First-principles data

According to r²SCAN, Sn3Pt2Sr3 [Cmcm, No. 63] has a DOS at the Fermi level of 0.62 per eV per atom.

According to r2SCAN+rVV10, Mg2Ag14Te9 [P-1, No. 2] has an energy above hull (E_hull) of 56 meV atom⁻¹, an E_coh of 3.00 eV per atom, a mass density of 7.08 g/cm^3 and a formation enthalpy with spin-orbit coupling of -0.170 eV per atom.

According to r²SCAN, a neutral Fe vacancy in Fe6Ni7Al14 [R-3] has a total magnetic moment change ΔM upon vacancy formation of 1.31 μB.

At the r2SCAN+rVV10 level, InAg2NaBr6 [R3, No. 146] shows a minimum indium–bromine bond distance d_min of 2.69 angstrom, a minimum silver–bromine bond distance d_min of 2.77 angstrom and a minimum sodium–bromine bond distance d_min of 2.87 angstrom.

At the r²SCAN level, V2Nb3TaC3 [P3m1, No. 156] shows a computed band gap Eg of 0.00 eV.

At the r²SCAN level, HfBaSi2O7 [C2, No. 5] shows a VB1–VB2 splitting of 0.02 eV.

According to LDA, Al3Ru4B2 [P4/mmm, No. 123] has a density of states within about 0.4 eV of the Fermi energy of 0.290 states/eV per atom.

According to r2SCAN+rVV10, C12HNF10 [C2, No. 5] has an electron effective mass along a direction 12° from [10−1] of 0.56 m0, a b-axis electron effective mass of 0.62 m0 and an electron m* at 23° relative to the a–b plane normal of 0.78 m0.

According to HSE06, tetragonal lead titanate [P4mm, No. 99] has a computed band gap Eg of 3.19 eV.

According to r²SCAN, B2 AgMg(1 0 0) surface (outermost layer a half layer of Ag, subsurface Mg) has a mean of the two principal surface stresses (tension positive) of 0.9 N/m.

At the r2SCAN+D3 level, CuBa2TeO6 [C2/m, No. 12] (remark: the highest of several in any direction; with HSE06's ε∞) shows a LO phonon frequency at Γ of 732 1/cm.

According to r²SCAN, AuPdRhV [P4mm, No. 99] has a compression modulus of 184 GPa.